Fe₅O₁₃P₃ (P2₁/m, #11) by r2SCAN+U -> electron density-of-states effective mass 22 m0, 300 K effective density of conduction-band states NC 2.6e+21 per cm³, separation between the lowest conduction band and the next one of the same spin 0.01 eV, m*_DOS,h 19 m0, VB effective density of states at room temperature 2.1e+21 per cm³, spacing between the uppermost valence band and the next one of like spin 0.01 eV
Mg₂Pd₃Sb₃Ta (Cc, #9) by r2SCAN meta-GGA -> electron density-of-states effective mass 2.4 m0, 300 K effective density of conduction-band states NC 9.2e+19 per cm³, energy of the next conduction band above the lowest one 0.03 eV, mh* 0.61 m0, m*_DOS,h 0.66 m0, VB effective density of states at room temperature 1.3e+19 per cm³
Cl₆Cs₂InRb₃ (C2/m, #12) by r2SCAN+rVV10 -> electron density-of-states effective mass 1.0 m0, 300 K effective density of conduction-band states NC 2.6e+19 per cm³, energy of the next conduction band above the lowest one 0.48 eV, mh* 9.6 m0, m*_DOS,h 8.6 m0, VB effective density of states at room temperature 6.4e+20 per cm³
CdMgPb₂Rb₄ (C2/m, #12) by r2SCAN meta-GGA -> electron density-of-states effective mass 0.19 m0, 300 K effective density of conduction-band states NC 2e+18 per cm³, energy of the next conduction band above the lowest one 0.03 eV, mh* 1.2 m0, m*_DOS,h 1.5 m0, VB effective density of states at room temperature 4.7e+19 per cm³
Cr₂GaNaO₈ (C2/m, #12) by r2SCAN meta-GGA -> electron density-of-states effective mass 4.5 m0, 300 K effective density of conduction-band states NC 2.4e+20 per cm³, energy of the next conduction band above the lowest one 0.30 eV, mh* 2.4 m0, m*_DOS,h 4.4 m0, VB effective density of states at room temperature 2.3e+20 per cm³
La₂S₆Tl₃Y (C2/m, #12) by r2SCAN+rVV10 -> electron density-of-states effective mass 1.9 m0, 300 K effective density of conduction-band states NC 6.5e+19 per cm³, energy of the next conduction band above the lowest one 0.10 eV, mh* 0.42 m0, m*_DOS,h 0.44 m0, VB effective density of states at room temperature 7.3e+18 per cm³
O₇PaRbV₂ (P4/mmm, #123) by r2SCAN meta-GGA -> electron density-of-states effective mass 8.3 m0, 300 K effective density of conduction-band states NC 6e+20 per cm³, separation between the lowest conduction band and the next one of the same spin 0.00 eV, mh* 7.9 m0, m*_DOS,h 18 m0, VB effective density of states at room temperature 1.9e+21 per cm³
Cl₆InKNa₂ (R3, #146) by r2SCAN+rVV10 -> electron density-of-states effective mass 0.84 m0, 300 K effective density of conduction-band states NC 1.9e+19 per cm³, energy of the next conduction band above the lowest one 2.59 eV, mh* 21 m0, m*_DOS,h 27 m0, VB effective density of states at room temperature 3.6e+21 per cm³
Bi₄O₉Zn (P2/c, #13) by r2SCAN meta-GGA -> electron density-of-states effective mass 2.2 m0, 300 K effective density of conduction-band states NC 8.4e+19 per cm³, energy of the next conduction band above the lowest one 0.31 eV, mh* 4.7 m0, m*_DOS,h 9.8 m0, VB effective density of states at room temperature 7.7e+20 per cm³
CoF₆Mg₂ (R3, #146) by r2SCAN+U -> electron density-of-states effective mass 39 m0, 300 K effective density of conduction-band states NC 6.1e+21 per cm³, separation between the lowest conduction band and the next one of the same spin 1.01 eV, energy offset to the CBM of the other spin channel 0.94 eV, m*_DOS,h 33 m0, VB effective density of states at room temperature 4.7e+21 per cm³
Ag₂S₃SeSnSr (P1, #1) by r2SCAN+rVV10 -> electron density-of-states effective mass 0.30 m0, 300 K effective density of conduction-band states NC 4.1e+18 per cm³, energy of the next conduction band above the lowest one 1.35 eV, mh* 0.42 m0, m*_DOS,h 0.46 m0, VB effective density of states at room temperature 7.9e+18 per cm³
CuLuS₂ (Pnma, #62) by r2SCAN meta-GGA -> electron density-of-states effective mass 1.6 m0, 300 K effective density of conduction-band states NC 5.2e+19 per cm³, energy of the next conduction band above the lowest one 0.00 eV, mh* 1.1 m0, m*_DOS,h 1.1 m0, VB effective density of states at room temperature 3e+19 per cm³
Li₂S₃Sn₂ (C2/m, #12) by r2SCAN meta-GGA -> electron density-of-states effective mass 0.32 m0, 300 K effective density of conduction-band states NC 4.4e+18 per cm³, energy of the next conduction band above the lowest one 0.88 eV, mh* 0.66 m0, m*_DOS,h 0.66 m0, VB effective density of states at room temperature 1.3e+19 per cm³
Sc₂Se₃ (P2₁/m, #11) by r2SCAN+rVV10 -> electron density-of-states effective mass 3.0 m0, 300 K effective density of conduction-band states NC 1.3e+20 per cm³, energy of the next conduction band above the lowest one 0.00 eV, mh* 0.73 m0, m*_DOS,h 0.99 m0, VB effective density of states at room temperature 2.5e+19 per cm³
CuMn2Fe3(PO4)6 (P1) by r2SCAN+U -> electron density-of-states effective mass 2.4 m0, 300 K effective density of conduction-band states NC 9.3e+19 per cm³, separation between the lowest conduction band and the next one of the same spin 0.33 eV, energy offset to the CBM of the other spin channel 2.20 eV, mh* 4.7 m0, m*_DOS,h 4.1 m0
Al₂Ge₂O₇ (P2₁/c, #14) by r2SCAN meta-GGA -> electron density-of-states effective mass 0.40 m0, 300 K effective density of conduction-band states NC 6.3e+18 per cm³, energy of the next conduction band above the lowest one 1.81 eV, mh* 2.5 m0, m*_DOS,h 6.4 m0, VB effective density of states at room temperature 4e+20 per cm³
Co₉Cu₃O₁₆ (C222, #21) by r2SCAN+U -> electron density-of-states effective mass 16 m0, 300 K effective density of conduction-band states NC 1.6e+21 per cm³, separation between the lowest conduction band and the next one of the same spin 0.01 eV, mh* 6.7 m0, m*_DOS,h 9.8 m0, VB effective density of states at room temperature 7.7e+20 per cm³
C₁₄H₂₀Br₂O₂ (P2₁/c, #14) by r2SCAN+rVV10 -> electron density-of-states effective mass 7.2 m0, 300 K effective density of conduction-band states NC 4.8e+20 per cm³, energy of the next conduction band above the lowest one 0.00 eV, mh* 3.4 m0, m*_DOS,h 5.7 m0, VB effective density of states at room temperature 3.4e+20 per cm³
F₅Pt (C2/c, #15) by r2SCAN+rVV10 -> electron density-of-states effective mass 17 m0, 300 K effective density of conduction-band states NC 1.8e+21 per cm³, separation between the lowest conduction band and the next one of the same spin 0.00 eV, mh* 7.4 m0, m*_DOS,h 6.4 m0, VB effective density of states at room temperature 4.1e+20 per cm³
Cu₃La₆O₁₆Sr₂Ti (Cmmm, #65) by r2SCAN meta-GGA -> electron density-of-states effective mass 5.3 m0, 300 K effective density of conduction-band states NC 3.1e+20 per cm³, separation between the lowest conduction band and the next one of the same spin 0.00 eV, mh* 4.5 m0, m*_DOS,h 6.0 m0, VB effective density of states at room temperature 3.7e+20 per cm³
C₁₈H₁₁ClN₂S (P-1, #2) by r2SCAN+rVV10 -> electron density-of-states effective mass 6.2 m0, 300 K effective density of conduction-band states NC 3.9e+20 per cm³, energy of the next conduction band above the lowest one 0.21 eV, mh* 17 m0, m*_DOS,h 11 m0, VB effective density of states at room temperature 8.6e+20 per cm³
AgRb₃S₂ (R-3c, #167) by r2SCAN+rVV10 -> electron density-of-states effective mass 0.46 m0, 300 K effective density of conduction-band states NC 7.7e+18 per cm³, energy of the next conduction band above the lowest one 1.12 eV, mh* 11 m0, m*_DOS,h 13 m0, VB effective density of states at room temperature 1.1e+21 per cm³
SrTcH9 (P63/mmc) by r2SCAN meta-GGA -> electron density-of-states effective mass 1.3 m0, 300 K effective density of conduction-band states NC 3.9e+19 per cm³, energy of the next conduction band above the lowest one 1.00 eV, mh* 0.91 m0, m*_DOS,h 1.4 m0, VB effective density of states at room temperature 4.2e+19 per cm³
CrO₄Ta (C2/m, #12) by r2SCAN+U -> electron density-of-states effective mass 2.1 m0, 300 K effective density of conduction-band states NC 7.8e+19 per cm³, separation between the lowest conduction band and the next one of the same spin 0.09 eV, mh* 1.6 m0, m*_DOS,h 2.5 m0, VB effective density of states at room temperature 9.8e+19 per cm³